First-principles data

| formula | space group | system | method | remark | VBM depth below vacuum [eV] |
|---|---|---|---|---|---|
| ScAlO3 perovskite | Pnma | (100) surface, ending in 2 O over Sc, from the bulk band edges | DFT-r2SCAN | - | 7.0 |
| Bi3AsS6 | Cmc21 | (130) surface, ending in 2 S over Bi, from the bulk band edges | DFT-HSE06 | - | 5.7 |
| Cd$_2$P$_3$I | C2/c, No. 15 | (010) surface, d$_{slab}$ = 13.9 Å | BEEF-vdW | - | 4.8 |
| NaHoSe$_2$ | R$\bar{3}$m, No. 166 | (0001) surface, terminated by a half layer of Na, with Se beneath, from the bulk band edges | DFT-HSE06 | 4f levels left out | 3.5 |
| YAl7N8 | Cm | (021) surface, ending in Al4N3 over N, from the bulk band edges | DFT-HSE06 | - | 6.4 |
| anti-K2NiF4-type Sr$_4$P$_2$O | - | (110) surface, terminated by a half layer of Sr, with Sr$_2$P$_2$O beneath, from the bulk band edges | DFT-HSE06 | - | 2.4 |
| Y$_2$MoO$_6$ | P4$_2$/mnm, No. 136 | (100) surface, O-terminated, with 2 O beneath, from the bulk band edges | DFT-HSE06 | - | 8.3 |
| cubic Mg$_3$P$_2$ | - | (111) surface, terminated by 3 Mg, with 3 Mg and 3 Mg beneath, from the bulk band edges | DFT-HSE06 | - | 4.6 |